First-principles data

- ZnSe(110) with a Mo<sub>3</sub>Ga(110) overlayer: r²SCAN+rVV10 (remark: this method failed a lab check: work of separation) work of separation (WoS) 2.29 J m⁻²
- cubic MgCu<sub>4</sub>Ge (F-43m, cubic): r2SCAN interband part of Im ε(ω) at a photon energy of 3 eV 13, interband part of Im ε(ω) at a photon energy of 5 eV 8.0
- orthorhombic Sc<sub>5</sub>Te<sub>3</sub> (Pnma, orthorhombic): r2SCAN K<sub>0</sub> 74 GPa
- Im-3m Cr(110) on P63/mcm Ti5Si3(10-10): r²SCAN+rVV10 work of separation (WoS) 4.72 J m⁻², minimum interfacial distance 2.37 Å, Φ(film) − Φ(substrate) 0.0475 eV
- orthorhombic MoNi<sub>3</sub> (Pmmn, orthorhombic), at a temperature of 300 K: r2SCAN heat-carrier mean free path (median) 15 nm, median velocity of the phonons responsible for heat conduction 2.6 km/s, κ-weighted median phonon relaxation time 7.0 ps
- Sr2AgSbO6 (P21/c): r2SCAN rms vibrational amplitude of Ag in the a direction at 298 K 0.067 Å, root mean square displacement (RMSD) of Ag along the crystallographic b axis at 298 K 0.061 Å, u<sub>rms</sub> of Ag along c at 298 K 0.083 Å, rms vibrational amplitude of Sr in the a direction at 298 K 0.086 Å, root mean square displacement (RMSD) of Sr along the crystallographic b axis at 298 K 0.095 Å, u<sub>rms</sub> of Sr along c at 298 K 0.096 Å
- monoclinic AuBS<sub>2</sub> (C2/c, monoclinic): r²SCAN+SOC valence-band spin-splitting energy 0.00 meV, valence-band spin-splitting coefficient α 0.00 eV Å, conduction band spin-splitting energy 0.00 meV, spin-splitting strength α in the conduction band 0.00 eV Å
- La2Co2Br (P-6m2): r2SCAN m(La) -0.11 μ_B